First-principles data

[r²SCANh] Hg8Zn3FeTe12 (space group P1): volume of the unit cell (Z = 1) = 787.2 Å³
[HSE06] HfTa (space group Pm-3m, No. 221): volume of the unit cell (Z = 1) = 40.22 Å³, volume per atom = 20.11 Å³
[EAM (force field)] Ti₂CuAl (space group Pmmm, No. 47) (remark: doubtful: it relaxed to a cell whose proportions differ from the given one's by over 8%): volume of the unit cell = 129.1 Å³, number of formula units Z = 2
[MACE-MPA-0+D3(BJ) (machine-learned potential)] ScPb₂TaO₆ (space group I4/m, No. 87): volume of the unit cell (20 atoms) = 270.0 Å³, volume per atom = 13.50 Å³
[MACE-MPA-0 (machine-learned potential)] Sr₂Ru₄Ge₂AsP (space group Amm2, No. 38): volume of the unit cell (20 atoms) = 389.7 Å³
[r2SCAN] Ti₂Ni₉Si (space group R-3m, No. 166): volume of the unit cell (hexagonal axes, 36 atoms) = 397.8 Å³
[PET-OMat-S (machine-learned potential)] Ca₂CuO₂Cl₂ (space group I4/mmm, No. 139): volume of the unit cell = 234.8 Å³, number of formula units Z = 2
[r²SCAN+D3(BJ)] orthorhombic CuGeO₃ (space group Pmma, No. 51): volume of the unit cell = 116.8 Å³, number of formula units Z = 2
[PET-OMat-S (machine-learned potential)] MnFe2CoNi (space group P4mm): volume of the unit cell (10 atoms) = 112.2 Å³
[PBE] FeCo3Ni2 (space group Pmm2): volume of the unit cell = 132.2 Å³, number of formula units Z = 2
[PBEsol] GaAl₄Sb₅ (space group Cm, No. 8): volume of the unit cell = 581.1 Å³, number of atoms in the cell = 20, volume per atom = 29.06 Å³
[MACE-MPA-0 (machine-learned potential)] CuAl (space group Fd-3m, No. 227): volume of the unit cell = 219.1 Å³, number of atoms in the cell = 16
[PET-OMAD-S (machine-learned potential)] In₂STe₂ (space group Imm2, No. 44): volume of the unit cell = 317.3 Å³, number of formula units Z = 2
[LDA] BaSrCu (space group I4mm, No. 107): volume of the unit cell = 197.1 Å³, number of atoms in the cell = 6
[r2SCAN] Ba2YZrO6 (space group C2/m): volume of the unit cell (20 atoms) = 318.0 Å³
[r2SCAN] CsKCa2As2 (space group P4mm): volume of the unit cell (6 atoms) = 213.3 Å³, volume per atom = 35.54 Å³